Compound; Symmetry; System; Functional; Remark; Result
Na3VOS3; Cmc2_1, No. 36; at 300 K; r²SCAN; -; median speed (heat carriers) 2.3 km/s
Cs2UO4; I4/mmm, No. 139; at 300 K; r²SCAN; -; "median speed (heat carriers along the worst direction) 1.5 km/s; median lifetime (heat carriers along the worst direction) 8.9 ps"
NdB3O6; C2/c, No. 15; at 300 K; r²SCAN; -; "median speed (heat carriers along the best direction) 3.1 km/s; median lifetime (heat carriers along the best direction) 2.9 ps"
PdS2O7; P21/c; at 300 K; r²SCAN; -; median speed (heat carriers) 2.3 km/s
CaZnGeO4; Cmcm, No. 63; at 600 K; r²SCAN; -; "median speed (heat carriers along the worst direction) 2.5 km/s; median lifetime (heat carriers along the worst direction) 5.8 ps"
PdTiO4; Cmmm; at 300 K; r²SCAN; -; "median speed (heat carriers along the worst direction) 3.0 km/s; median lifetime (heat carriers along the worst direction) 7.8 ps"
KYSiS4; P21; at 600 K; r²SCAN; -; "median speed (heat carriers along the worst direction) 1.5 km/s; median lifetime (heat carriers along the worst direction) 4.4 ps"
Ge(PO4)F; Pnma; at 300 K; r²SCAN; -; "median speed (heat carriers along the best direction) 3.5 km/s; median lifetime (heat carriers along the best direction) 5.7 ps"
HfSeS; P2_1/m, No. 11; at 600 K; r²SCAN+rVV10; -; "median speed (heat carriers along the worst direction) 1.4 km/s; median lifetime (heat carriers along the worst direction) 36 ps"
SnGeTe3; P-31m; at 300 K; r²SCAN+rVV10; -; "median speed (heat carriers along the worst direction) 0.82 km/s; median lifetime (heat carriers along the worst direction) 27 ps"
RuOCl2; Immm, No. 71; at 300 K; r²SCAN+rVV10; These force constants put the top of the spectrum at 860 cm⁻¹, where frozen waves give 912, so the fit is doubtful; "median speed (heat carriers along the best direction) 4.6 km/s; median lifetime (heat carriers along the best direction) 13 ps"
CsSmCdSe3; Cmcm, No. 63; at 300 K; r²SCAN+rVV10; -; "median speed (heat carriers along the worst direction) 0.79 km/s; median lifetime (heat carriers along the worst direction) 13 ps"
Ba3Sc2O5F2; I4/mmm, No. 139; at 300 K; r²SCAN; -; "median speed (heat carriers along the worst direction) 2.3 km/s; median lifetime (heat carriers along the worst direction) 21 ps"
Sr3SbN; P6_3/mmc, No. 194; at 600 K; r²SCAN+rVV10; -; "median speed (heat carriers along the best direction) 2.8 km/s; median lifetime (heat carriers along the best direction) 1.6 ps"
K3ScSb2O6; P-3m1, No. 164; at 300 K; r²SCAN; -; "median speed (heat carriers along the best direction) 2.3 km/s; median lifetime (heat carriers along the best direction) 6.9 ps"
CsCeCuS3; Cmcm, No. 63; at 600 K; r²SCAN+rVV10; -; "median speed (heat carriers along the best direction) 1.4 km/s; median lifetime (heat carriers along the best direction) 4.8 ps"
CuMn(PO4)2; P2_1/m, No. 11; at 300 K; r²SCAN+U; -; "median speed (heat carriers along the worst direction) 1.6 km/s; median lifetime (heat carriers along the worst direction) 6.9 ps"
CuVO3F; P-1, No. 2; at 600 K; r²SCAN; -; "median speed (heat carriers along the best direction) 2.7 km/s; median lifetime (heat carriers along the best direction) 1.8 ps"
RbNb2PS10; Pc; at 300 K; r²SCAN; -; "median speed (heat carriers along the best direction) 1.4 km/s; median lifetime (heat carriers along the best direction) 1.6 ps"
MnZrSe3; P2_1/m, No. 11; at 300 K; r²SCAN+rVV10; -; "median speed (heat carriers along the best direction) 1.4 km/s; median lifetime (heat carriers along the best direction) 3.9 ps"
BaGaGeH; P3m1; at 600 K; r²SCAN; -; median speed (heat carriers) 2.1 km/s
CuMg(SeO3)2; C2/m, No. 12; at 600 K; r²SCAN; -; "median speed (heat carriers along the best direction) 2.5 km/s; median lifetime (heat carriers along the best direction) 4.3 ps"
Ga2P3O9F3; P63/m; at 300 K; r²SCAN; -; "median speed (heat carriers along the best direction) 2.6 km/s; median lifetime (heat carriers along the best direction) 3.9 ps"
Sr4NF5; Immm, No. 71; at 300 K; r²SCAN; -; "median speed (heat carriers along the best direction) 2.0 km/s; median lifetime (heat carriers along the best direction) 4.5 ps"